First-principles data

Task: estimate the r2SCAN result for triclinic Ga$_{3}$N$_{3}$OZn in P1.
Answer: conduction-band effective mass 0.18 m_e

Q: What does r2SCAN+rVV10 give for Fr2K3H5 in C2/m?
A: The conduction-band effective mass is 0.49 m_e.

Task: estimate the r2SCAN result for trigonal GdGeLaN$_{2}$O$_{2}$ in P3m1.
Answer: conduction-band effective mass 0.60 m_e

Task: estimate the r2SCAN result for rhombohedral magnesium metastannate in R32.
Answer: conduction-band effective mass 0.29 m_e

Task: estimate the PBEsol result for a 2D form of ordered SnS$_{0.5}$Se$_{0.5}$ (under an in-plane biaxial strain of +2.25%).
Answer: conduction-band effective mass 0.17 m_e

Q: What does r2SCAN+rVV10 give for RbFeSe2 in C2/c?
A: The conduction-band effective mass is 4.60 m_e.

Task: estimate the r2SCAN+rVV10 result for hexagonal tungsten diselenide in P6$_{3}$mc.
Answer: conduction-band effective mass 0.56 m_e

Task: estimate the r2SCAN+U result for orthorhombic O$_{5}$RaV$_{2}$ in Pmmn.
Answer: conduction-band effective mass 3.30 m_e

Task: estimate the r2SCAN+rVV10 result for monoclinic As$_{4}$Ca$_{2}$NpTh in P2/m.
Answer: conduction-band effective mass 2.70 m_e

Task: estimate the r2SCAN result for NaTiF5 in C2/c.
Answer: conduction-band effective mass 6.10 m_e

Task: estimate the mBJ result for GaAsS4 in I-4.
Answer: conduction-band effective mass 1.04 m_e

Task: estimate the PBEsol result for trigonal O$_{9}$Pb$_{3}$SnZr$_{2}$ in P3m1.
Answer: conduction-band effective mass 0.36 m_e

Task: estimate the r2SCAN result for tetragonal ordered Tl$_{2}$Cd$_{0.5}$Hg$_{0.5}$SiS$_{4}$ in P$\bar{4}$2m.
Answer: conduction-band effective mass 0.42 m_e

Q: What does r2SCAN+D3(BJ) give for monoclinic C$_{2}$H$_{6}$Se$_{6}$ in P2$_{1}$/c?
A: The conduction-band effective mass is 1.46 m_e.

Task: estimate the TASK result for trigonal AsClTe in P3m1.
Answer: conduction-band effective mass 0.24 m_e

Task: estimate the r2SCAN result for orthorhombic AgKO$_{2}$ in Pmmm.
Answer: conduction-band effective mass 0.86 m_e

Q: What does r2SCAN give for orthorhombic barium metaniobate in Pmma?
A: The conduction-band effective mass is 0.69 m_e.

Task: estimate the r2SCAN+U+rVV10 result for orthorhombic CoMnO$_{4}$ in Pmc2$_{1}$.
Answer: conduction-band effective mass 1.40 m_e

Task: estimate the r2SCAN+D3(BJ) result for a 2D form of monoclinic Cl$_{6}$MgV$_{2}$ in C2/m (thickness 1 layer) (remark: not the ground state; doubtful).
Answer: conduction-band effective mass 1.35 m_e

Task: estimate the LDA result for Sr2SiO4 in Fddd.
Answer: conduction-band effective mass 0.42 m_e

Task: estimate the r2SCAN+U result for monoclinic BaF$_{8}$Mn$_{2}$Zn in P2/m.
Answer: conduction-band effective mass 0.53 m_e

Task: estimate the r2SCAN+rVV10 result for C14H12ClNO2 in P-1.
Answer: conduction-band effective mass 13.00 m_e

Q: What does r2SCAN+rVV10 give for tetragonal BaFLaSe$_{2}$ in P4/nmm?
A: The conduction-band effective mass is 0.47 m_e.

Q: What does r2SCAN-L give for monoclinic Ag$_{2}$CdSe$_{3}$SiTe in Cm (at p = 1.5 GPa)?
A: The conduction-band effective mass is 0.11 m_e.

Task: estimate the r2SCAN+rVV10 result for triclinic NaZn$_{2}$(SO$_{3}$)$_{2}$(OH)·H$_{2}$O in P$\bar{1}$.
Answer: conduction-band effective mass 3.30 m_e

Task: estimate the TASK result for monoclinic GeHfN$_{2}$O in Cc (-1% isotropic strain within the (001) plane) (remark: doubtful).
Answer: conduction-band effective mass 1.84 m_e

Task: estimate the r2SCAN result for orthorhombic AgBaCuS$_{2}$ in Cmme.
Answer: conduction-band effective mass 0.57 m_e

Q: What does rev-vdW-DF2 give for monoclinic HgN$_{6}$ in P2$_{1}$/c ((100) biaxial strain, ε$_{∥}$ = +1.5%, ε$_{⊥}$ = 0) (remark: doubtful)?
A: The conduction-band effective mass is 6.71 m_e.

Q: What does r2SCAN+rVV10 give for Ba2PI in R-3m?
A: The conduction-band effective mass is 0.46 m_e.

Task: estimate the vdW-DF-cx result for rhombohedral BrF$_{2}$K in R$\bar{3}$m.
Answer: conduction-band effective mass 1.20 m_e

Task: estimate the PBEsol result for NaZnCoH6 in P312.
Answer: conduction-band effective mass 0.89 m_e

Task: estimate the PBEsol result for tetragonal InPt$_{2}$SbTi$_{2}$ in I$\bar{4}$2d (+1.2% isotropic strain within the (001) plane) (remark: doubtful).
Answer: conduction-band effective mass 0.73 m_e